DFT results

[HSE06] cubic InCr₄NiSe₈ in F-43m (remark: doubtful; other calculations of this phase find no net moment): net magnetic moment = 10.93 μB per formula unit
[r2SCAN] rhombohedral NaCa₃SbO₆ in R-3c: total magnetic moment = 0.00 μB/formula unit
[r2SCAN] monoclinic Zr₂₄RuW₇N₄₈ in Cm (remark: the magnetic order is undecided): net magnetic moment = 2.00 μB/formula unit
[PBEsol] orthorhombic Hf₄Ta₈BiSb₂As in Pmm2: total magnetic moment = 0.00 μB/formula unit
[r2SCAN+rVV10] LiCaCuSnS4 in I-4: total magnetic moment = 0.00 μB/formula unit
[r2SCAN] triclinic Ga₃O₄ in P-1: magnetic moment per formula unit = 0.00 μB
[r2SCAN] cubic KBa₇Sc₄Nb₄O₂₄ in P-43m: total magnetic moment per formula unit = 0.00 μ_B
[rev-vdW-DF2] trigonal CaMn₂As₂ in P-3m1 (remark: not the ground state): total spin moment = 8.72 μB per formula unit
[r2SCAN] tetragonal LuPt₂Ni in P4/mmm (remark: another spin order may be lower): magnetic moment = 0.54 μB per formula unit
[PBEsol] MnPdPtNi in Pmmm (remark: doubtful): total magnetic moment per formula unit = 4.65 μ_B
[r2SCAN+U] cubic CuFe₃O₆ in Ia-3 (remark: the magnetic order is undecided): magnetic moment per formula unit = 0.00 μB
[mBJ] trigonal TlNiAlF₆ in P312: total magnetic moment per formula unit = 2.00 μB
[r2SCAN] orthorhombic EuPdIn₄ in Cmcm: total magnetic moment per formula unit = 0.00 μB
[r2SCAN+rVV10] triclinic GeMoSe₅ in P-1: net moment per formula unit = 0.00 μB
[BEEF-vdW] tetragonal FeRh₄ in I4/mmm (remark: not the ground state): total spin moment per formula unit = 2.90 μB
[LDA (VWN)] tetragonal Fe₃Co₄Sn in P4/mmm: total magnetic moment per formula unit = 13.89 μ_B
[PBEsol] CoFe in P-6m2 (remark: not the ground state): net moment = 4.14 μB/formula unit
[rVV10] NpH2 in Fm-3m (remark: not the ground state): net magnetic moment = 3.73 μB per formula unit
[HSE06] orthorhombic LaSc₂CrTe₆ in Cmc2₁: net magnetic moment = 3.0 μB per formula unit
[r2SCAN+U] KNi2Al2Ge2SbO12 in P-1: total magnetic moment = 0.00 μB/formula unit
[r2SCAN] mullite-type Bi₂Ga₄O₉: magnetic moment per formula unit = 0.00 μB
[r2SCAN] orthorhombic CaZrMn₂Co₂ in Imm2 (remark: doubtful: it relaxed to a cell whose proportions differ from the given one's by over 8%; another spin order may be lower): net moment per formula unit = 7.81 μB
[r2SCAN+rVV10] cubic Na₂TiCl₆ in Fm-3m: magnetic moment = 0.00 μB per formula unit
[PBEsol] monoclinic Co₂Ag₂CuIr in C2/m (remark: another spin order may be lower): total magnetic moment = 4.20 μB/formula unit